monoclinic La₁₅Ni₈O₃₂ (No. 8), B interstitial by r2SCAN -> B–host binding energy for a single guest atom 3.47 eV, V(host + one B atom) − V(host) 25.7 Å³, change in total magnetic moment of the cell on adding one B atom 3 μB